First-principles data

Bi2ZnF12 (bismuth zinc fluoride) (P-1, #2) by r2SCAN+rVV10 → rms vibrational amplitude of Bi in the a direction at 298 K 0.102 Å, root-mean-square displacement of bismuth atoms along b at 298 K 0.099 Å, Bi c-axis RMS displacement at 298 K 0.108 Å, rms vibrational amplitude of Zn in the a direction at 298 K 0.110 Å, root-mean-square displacement of zinc atoms along b at 298 K 0.104 Å, Zn c-axis RMS displacement at 298 K 0.119 Å
Rb2PoI6 (I4/m, #87) by r2SCAN+rVV10 → density of states effective mass for electrons 1.4 m_e, electron effective density of states (Nc) at 300 K 4.2e+19 cm⁻³, energy of the next conduction band above the lowest one 0.65 eV, hole eff. mass 1.3 m_e, density of states effective mass of holes 5.5 m_e, effective valence band density of states (300 K) 3.3e+20 cm⁻³